First-principles data

formula, symmetry, system, functional, remark, result
TmTiGe, P4/nmm, -, "r2SCAN+DMFT at 600 K with a fixed double counting, paramagnetic", 4f levels left out; 4f moments left out, paramagnet's gap by DMFT 0.0 eV; mass enhancement by DMFT 1.25; largest instantaneous local moment along one axis by DMFT 1.62 μB; paramagnet's largest lasting local moment along one axis by DMFT 0.30 μB
NiAs-type niobium monosulfide, -, -, "PBEsol+DMFT at 600 K with a fixed double counting, paramagnetic", -, "paramagnet's gap by DMFT 0.0 eV; mass enhancement by DMFT 1.12; electronic heat capacity coefficient γ by DMFT, per formula unit 3.6 mJ/(mol K²); instantaneous local moment by DMFT 1.692 μB; lasting local moment by DMFT 0.14 μB"
Ta6Co6Si, Cm, -, "r2SCAN+DMFT at 600 K with a fixed double counting, paramagnetic", -, "paramagnet's gap by DMFT 0.0 eV; mass enhancement by DMFT 1.20; electronic heat capacity coefficient γ by DMFT, per formula unit 36.4 mJ/(mol K²); largest instantaneous local moment along one axis by DMFT 1.45 μB; paramagnet's largest lasting local moment along one axis by DMFT 0.20 μB"
PrMn4Al8, I4/mmm, -, "PBEsol+DMFT at 600 K with a fixed double counting, paramagnetic", 4f levels left out; 4f moments left out, paramagnet's gap by DMFT 0.0 eV; largest instantaneous local moment along one axis by DMFT 2.75 μB; paramagnet's largest lasting local moment along one axis by DMFT 2.16 μB
Fe5Co3Ni2, P2/m, -, "PBEsol+DMFT at 600 K with a fixed double counting, paramagnetic", -, paramagnet's gap by DMFT 0.0 eV; largest instantaneous local moment along one axis by DMFT 2.68 μB; paramagnet's largest lasting local moment along one axis by DMFT 2.40 μB
NiHf2N2, I4/mmm, "double counting: fixed, bands: pbesol, kelvin: 600", "PBEsol+DMFT at 600 K with a fixed double counting, paramagnetic", -, "paramagnet's gap by DMFT 0.0 eV; mass enhancement by DMFT 1.18; electronic heat capacity coefficient γ by DMFT, per formula unit 4.8 mJ/(mol K²); paramagnet's largest lasting local moment along one axis by DMFT 0.11 μB; largest instantaneous local moment along one axis by DMFT 1.061 μB"
Fe₂Co₃Al, Cmmm, "double counting: fixed, bands: r2scan, kelvin: 600", "r2SCAN+DMFT at 600 K with a fixed double counting, paramagnetic", -, paramagnet's gap by DMFT 0.0 eV; paramagnet's largest lasting local moment along one axis by DMFT 2.42 μB; largest instantaneous local moment along one axis by DMFT 2.68 μB
TiV3Ru8SnGe3, Pm-3m, "double counting: fixed, bands: r2scan, kelvin: 600", "r2SCAN+DMFT at 600 K with a fixed double counting, paramagnetic", -, paramagnet's gap by DMFT 0.0 eV; paramagnet's largest lasting local moment along one axis by DMFT 0.90 μB; largest instantaneous local moment along one axis by DMFT 1.94 μB